DFT results

* Sc2In3UTe6 (C2/m, no. 12): r²SCAN+rVV10 number of 5f electrons per uranium atom in filled states 3.2, uranium 5f band centre (filled states only, Fermi level at zero) -0.76 eV, number of 5s electrons per tellurium atom in filled states 1.7, tellurium 5s band centre (filled states only, Fermi level at zero) -11.88 eV, number of 5p electrons per tellurium atom in filled states 4.5, tellurium 5p band centre (filled states only, Fermi level at zero) -3.46 eV
* La6SiBi2Te3 (C2/m): r²SCAN+rVV10 Vzz at the Si nucleus 0.41 ×10²¹ V/m², (Vxx − Vyy)/Vzz at the Si site 0.19, Vzz at the Bi nucleus 4.25 ×10²¹ V/m², (Vxx − Vyy)/Vzz at the Bi site 0.16, absolute value of the nuclear quadrupole coupling constant of bismuth 43.4 MHz, highest NQR transition frequency for Bi 7.21 MHz
* CsGe2Ta8Te8 (P422, no. 89): r²SCAN+rVV10 magnetic moment per atom 0.0 μB per atom
* ordered AgBr0.75I0.25 (Pm-3m, no. 221): r²SCAN cell volume per atom 25 Å3/atom
* hexagonal La2O3, Zr_La–Sr_La: r²SCAN binding energy Eb (isolated defects minus complex) for (Sr_La-Zr_La)[0] formed from Sr_La[1-] + Zr_La[1+] 0.20 eV, binding energy Eb (isolated defects minus complex) for (Sr_La-Zr_La)[2-] formed from Sr_La[1-] + Zr_La[1-] -0.03 eV
* La2Sc2Sn2O (I4/mmm, no. 139): r²SCAN elastic constant C11 129 GPa, elastic constant C12 63.6 GPa, elastic constant C13 45.6 GPa, elastic constant C33 115 GPa, elastic constant C44 39.5 GPa, elastic constant C66 86.3 GPa
* GaIrS3 (P2_1/m, no. 11): r²SCAN+rVV10 heat of formation -0.6 eV per atom
* LaAcFeN3 (P2_1/m, no. 11): r²SCAN electron effective mass along b 0.72 m0, effective electron mass at 11° to the a direction 1.4 m0, conduction-band effective mass at 11° from the normal to the (001) plane 1.7 m0
* GaN, Li_Ga–Ca_Ga: HSE06 (remark: shallow levels aren't counted) most negative stable charge state -3 e
* Mg2NiCuGe2 (Ibam): r²SCAN heat of formation -0.3 eV per atom
* Ca2Fe2Si2N (C2/m, no. 12): r²SCAN ρλ product along the least favorable axis 43.1 ×10⁻¹⁶ Ω m²
* KRbLi2I4 (Amm2): rSCAN heat of formation -1.6 eV per atom
* K4InBrCl4 (Cm, no. 8): HSE06 cell volume per atom 33 Å3/atom
* MnPt2Se6 (C2/m, no. 12): HSE06 theoretical Eg (direct) 0.40 eV, theoretical electronic band gap Eg with SOC included 0.33 eV
* BaGaAsO (P6_3mc, no. 186): HSE06 with spin–orbit coupling thermoelectric power of the undoped crystal at 900 K with density-of-states scattering -864 μV/K
* BaCuBiTe3 (P2_1/m, no. 11): PBEsol Debye characteristic temperature from elastic data 171.6 K